Computed values

crystal & space group & method & volume-normalised absorption cross-section of a small spherical particle in water over 400–700 nm [μm²/μm³] & volume-normalised absorption cross-section of a small spherical particle in water over 700–1350 nm [μm²/μm³] \\
\hline
HfCoB$_4$ & Pbam, orthorhombic & r2SCAN meta-GGA & 15 & 6.0 \\
La$_3$In$_2$Al$_4$ & C2/m, monoclinic & r2SCAN meta-GGA & 15 & 5.5 \\
Ti$_4$NbCo$_5$ & P4/mmm, tetragonal & r2SCAN meta-GGA & 8.0 & 5.6 \\
LaNiRhGa & R3m, rhombohedral & r2SCAN meta-GGA & 16 & 5.7 \\